| formula | symmetry | theory | remark | result |
|---|---|---|---|---|
| Cs₂Zn₃AcF₁₂ | R3̄m | r²SCAN | - | cell volume (hexagonal axes, 54 atoms) 876.4 Å³ |
| ScAl₂Si | I4/mmm | HISS+SOC | - | cell volume (8 atoms) 132.5 Å³ |
| SrAuBi | P6₃/mmc | GGA-PBE | - | volume of the unit cell (6 atoms) 184.6 Å³ |
| CuPt₇N₁₆ | R3̄ | r²SCAN | - | volume of the unit cell (hexagonal axes) 668.9 Å³; number of formula units Z 3; volume per atom 9.290 Å³ |
| Co₈Sn | I4/mmm | PET-OMat-S (machine-learned potential) | - | cell volume V 213.1 Å³; number of atoms in the cell 18 |
| Cs3RbH4 | Pm-3m | PET-OMAD-S (machine-learned potential) | - | volume of the unit cell 235.5 Å³; number of atoms in the cell 8 |
| BaZnO2 | Pna21 | PET-OMAD-S (machine-learned potential) | - | cell volume V 270.2 Å³; number of formula units Z 4 |
| CoPtP | P4/nmm | r²SCAN | - | conventional cell volume 75.24 Å³; number of atoms in the cell 6 |
| Li₂MgGe | F4̄3m | r²SCAN | - | cell volume V (Z = 4) 260.5 Å³ |
| rutile VO₂ | P4₂/mnm | PET-OMat-S (machine-learned potential) | doubtful: it relaxed to a cell whose proportions differ from the given one's by over 8% | cell volume 61.81 Å³; number of formula units Z 2 |
| TiMo₂Ru | I4/mmm | PET-MAD-S 1.6 (machine-learned potential) | - | unit-cell volume 244.7 Å³; number of formula units Z 4 |
| Ti4W | R-3m | r²SCAN | - | cell volume (hexagonal axes, Z = 3) 250.9 Å³; volume per atom 16.73 Å³ |
| TlAlF6 | R-3 | HSE | - | cell volume (hexagonal axes, Z = 3) 325.8 Å³ |
| RhVOF₄ | P1̄ | r2SCAN+U | - | unit cell volume (56 atoms) 670.3 Å³ |
| Mo₄GeC₂As | P6̄m2 | HSE | - | unit-cell volume (Z = 1) 104.6 Å³ |
| C₃H₄EuN₄O₃ | P2₁/c | r2SCAN+rVV10 | - | cell volume V 686.4 Å³; number of formula units Z 4; volume per atom 11.44 Å³ |
| NbWSiC₃ | P3m1 | PET-MAD-S 1.6 (machine-learned potential) | - | unit cell volume 74.26 Å³; number of atoms in the cell 6 |
| antiferroelectric KCN | - | HSE | - | unit cell volume (6 atoms) 138.9 Å³; volume per atom 23.14 Å³ |
| YMnGe2 | Cmcm | r²SCAN | - | volume of the conventional unit cell (Z = 4) 312.3 Å³ |
| MoAs2 | Pa-3 | GGA-PBEsol | - | unit cell volume 236.8 Å³; number of atoms in the cell 12; volume per atom 19.73 Å³ |
| Co5AlCu | I4mm | GGA-PBEsol | - | volume of the conventional unit cell 152.0 Å³; number of formula units Z 2; volume per atom 10.86 Å³ |
| ZrTiN₂Cl₂ | Pmm2 | PBE+D3(BJ) | - | volume of the conventional unit cell 108.3 Å³; number of formula units Z 1 |
| Ca₄GeTe₄Se | I4 | GGA-PBEsol | - | cell volume V 590.6 Å³; number of formula units Z 2 |
| K₂YO₆I | Fm3̄m | SCAN+rVV10 | - | volume of the unit cell 551.2 Å³; number of formula units Z 4; volume per atom 13.78 Å³ |
| rock-salt InSe | Fm-3m | GGA-PBE | - | cell volume V 208.0 Å³; number of atoms in the cell 8 |
| Sc₂MgO | P6₃/mmc | r²SCAN | - | cell volume V (8 atoms) 139.1 Å³; volume per atom 17.39 Å³ |
| Cr8Ir | I4/mmm | GGA-PBEsol | - | unit cell volume (Z = 2) 207.9 Å³ |
| Sr₃Tb₂Si₃O₁₂ | Pnma | r²SCAN | - | unit cell volume (Z = 4) 1094 Å³ |
| Sc5Ge3 | P63/mcm | r2SCAN+D3 | - | unit cell volume 316.2 Å³; number of formula units Z 2 |
| NiHfSe₄ | P2 | r2SCAN+rVV10 | - | unit cell volume 1684 Å³; number of atoms in the cell 78 |
| Sc₅Co₄In | P4/mmm | HSE03 | doubtful | cell volume (Z = 1) 177.6 Å³; volume per atom 17.76 Å³ |
| Ag | Fm3̄m | PW91 | - | unit cell volume (4 atoms) 71.67 Å³ |